DFT results

* BaSr2F6 [I4/mmm, tetragonal], Li at the Sr position, in the growth that favours it most: r2SCAN with HSE06 band edges (remark: further charges may be stable) E_form at the VBM (q = 0) 1.47 eV, E_form at the VBM (q = -1) 4.22 eV
* layered LiRhO2: r2SCAN E_form -1.47 eV per atom
* C8H22MnSi2 [P-1, triclinic]: r2SCAN+rVV10 hole mass 3° off the a-axis 4.7 m_e, hole effective mass at 9° from [011] 38 m_e
* In3VF6 [Pnnm]: r2SCAN+U single-crystal elastic constant C44 17.5 GPa, single-crystal elastic constant C55 1.8 GPa, single-crystal elastic constant C66 16.7 GPa
* Ti2Pt2GaBi [I-42d, tetragonal], (112)-oriented surface, terminated by a half layer of Ti, with Ti and Pt beneath, from the bulk band edges: HSE06 E_vac − E_VBM 3.80 eV
* V2GaN [R3m, rhombohedral]: r2SCAN orbital-resolved DOS at E_F for V 3d (eV⁻¹ per V atom) 1.12, orbital-resolved DOS at E_F for Ga 4s (eV⁻¹ per Ga atom) 0.010, orbital-resolved DOS at E_F for Ga 4p (eV⁻¹ per Ga atom) 0.091, orbital-resolved DOS at E_F for N 2p (eV⁻¹ per N atom) 0.086
* ScPt [Cmcm, orthorhombic]: r2SCAN unscreened Drude plasma frequency ħω_p 4.94 eV, lowest bare plasma energy over all polarisations 3.58 eV, lowest plasmon frequency 11.60 eV, solar-weighted absorptance of an optically thick sample 43 %, luminous transmittance T_lum for a 10 nm thin film 26 %, hyperbolic window width 0.00 eV
* SrPt2Bi4 [P4_2/mnm, tetragonal]: r2SCAN+rVV10 ρλ along the worst axis 28.7 ×10⁻¹⁶ Ω m²
* TiCrIrGa [F-43m, cubic]: r2SCAN with spin–orbit coupling Ir orbital moment for magnetization along [110] 0.012 Bohr magnetons
* AlMoO3(PO4) [P2_1/c, monoclinic]: r2SCAN+rVV10 mean atomic volume 12.1 Å3/atom
* Si(NH3)2F4·2NH3 [Cmce, orthorhombic]: r2SCAN+rVV10 average on-site IFC (Si) 604 N/m, average on-site IFC (N) 827 N/m, average on-site IFC (H) 265 N/m, average on-site IFC (F) 168 N/m
* Sc3HfAu4 [R-3m, rhombohedral]: r2SCAN reflectivity at 450 nm 29 %, reflectivity at 550 nm 32 %, reflectivity at 633 nm 46 %, reflectivity at 650 nm 48 %
* tetragonal LiOH(001)/cubic HfO2(110): r2SCAN+rVV10 work of separation 0.954 J m-2, minimum distance across the interface d_min 1.54 angstrom, potential step due to the interface dipole -2.26 eV
* Fe3Co2Pt3 [Immm, orthorhombic]: r2SCAN shear modulus μ 67.0 GPa, Young's modulus 182 GPa, transverse contraction ratio 0.36, ρ 13.8 g/cm³, inverse volume compressibility 210 GPa, elastic anisotropy index Aᵁ 1.6
* AgCuAl2O4 [P-6m2], electrons: HSE06 with spin–orbit coupling Seebeck coefficient at 900 K and a carrier concentration of 1e+18 cm⁻³ -632 μV K⁻¹, Seebeck coefficient at 900 K and a carrier concentration of 1e+19 cm⁻³ -434 μV K⁻¹, Seebeck coefficient at 900 K and a carrier concentration of 1e+20 cm⁻³ -240 μV K⁻¹, Seebeck coefficient at 900 K and a carrier concentration of 1e+21 cm⁻³ -76 μV K⁻¹
* CaRh3 [C2/m, monoclinic]: r2SCAN closest Rh–Rh contact distance 2.59 angstrom, minimum Ca–Rh interatomic distance 3.00 angstrom